* Ni2MnGeO6 [P-1]: r²SCAN+U cell volume (20 atoms) 205.4 Å³
* Li$_2$SrPH [Cmcm, no. 63]: vdW-DF-cx cell volume (Z = 4) 326.5 Å³
* ZrNb$_3$N$_5$ [Cm, no. 8]: r2SCAN meta-GGA cell volume 211.0 Å³, number of formula units Z 2
* Ag$_2$InGaTe$_4$ [I$\bar{4}$, no. 82]: r²SCANh cell volume 515.7 Å³, number of formula units Z 2
* TaNiGeSi [Pmn2$_1$, no. 31]: DFT (PBEsol) cell volume (Z = 2) 114.9 Å³
* Rb$_2$AgNbTe$_4$ [Fddd, no. 70]: r²SCAN+rVV10 cell volume (Z = 8) 2403 Å³
* Na$_6$CaSeS$_3$ [P6$_3$mc, no. 186]: r2SCAN meta-GGA cell volume 543.8 Å³, number of formula units Z 2
* NaLaLu$_2$O$_5$ [Cm, no. 8]: r²SCAN+rVV10 cell volume 268.7 Å³, number of formula units Z 2
* Ag$_2$In [Pmmn, no. 59]: MACE-MPA-0 (machine-learned potential) cell volume (Z = 2) 118.2 Å³
* In$_2$Al$_2$PAs$_3$ [R3m, no. 160]: optB86b-vdW cell volume (hexagonal axes, 24 atoms) 605.4 Å³
* titanium (Ti) [R$\bar{3}$m, no. 166]: r2SCAN meta-GGA cell volume (hexagonal axes) 156.2 Å³, number of atoms in the cell 9, volume per atom 17.36 Å³
* NaC9H7O7 [P-1]: DFT (PBEsol) cell volume (Z = 2) 487.0 Å³
* Ca$_2$CdO$_3$ [Immm, no. 71]: DFT (PBEsol) cell volume 159.2 Å³, number of formula units Z 2
* In$_2$SnO [P6$_3$/mmc, no. 194]: MACE-MPA-0 (machine-learned potential) cell volume (Z = 2) 174.5 Å³
* Cu$_2$MgIn$_2$S$_5$ [Cm, no. 8]: r2SCAN meta-GGA cell volume (20 atoms) 430.4 Å³, volume per atom 21.52 Å³
* V7O13 [P-1]: r²SCAN+U cell volume 402.8 Å³, number of formula units Z 2, volume per atom 10.07 Å³